Computed values

HSE06 run on CdCu2GeSe2Te2 (C2, No. 5), F(Se) center finished: transition level above valence band (+1/-1) = 0.55 eV, transition level below conduction band (+1/-1) = 0.24 eV
r2SCAN with spin–orbit coupling run on K3Mo2Cl9 (P63/m) finished: orbital moments (spins along c, Mo) = -0.053 μB, orbital moments (spins along a, Mo) = -0.048 μB
PBEsol run on PdRh2Zn3 (P4/mmm, No. 123), +1% biaxial strain parallel to (100) finished: density of states within about 0.2 eV of the Fermi level = 0.429 states/eV per atom, energy relative to the unstrained cell = 1.688 meV/atom, mean in-plane stress, positive in tension = 2.037 GPa
vdW-DF-C09 run on (11-20) AlBaGa surface (P-6m2, No. 187), 8.9 Å thick film (remark: doubtful: it includes the strain energy of another functional's geometry) finished: surface energy = 1.05 J/m²
r²SCAN run on IrSnZr (P-62m, No. 189), Mössbauer hyperfine parameters of 119Sn finished: isomer shift against CaSnO3 or SnO2 (Sn) = 1.41 mm/s, quadrupole splitting (Sn) = 0.28 mm/s, field gradient Vzz (Sn) = -3.38 ×10²¹ V/m², field gradient's asymmetry (Sn) = 0.07
r²SCAN run on ReO2 (Pbcn) finished: highest mode slope = 4.6 cm-1/GPa, highest mode Gruneisen parameter = 1.66, least Gruneisen parameter of modes from 50 cm-1 = -0.16, bulk modulus = 291 GPa
r²SCAN run on (2 0 -1) AgBa6O2 surface (C2/m, No. 12) finished: work function = 2.33 eV
r²SCAN run on Al3Bi2GaP2 (R3m, No. 160), +1.5% biaxial strain parallel to (0001) finished: lattice constant a = 4.241 Å, lattice constant c = 40.89 Å, density = 4.933 g/cm³, mean distance to the nearest neighbour = 2.501 Å, shortest distance from Ga to its first shell of neighbours = 2.532 Å, longest distance from Ga to its first shell of neighbours = 2.736 Å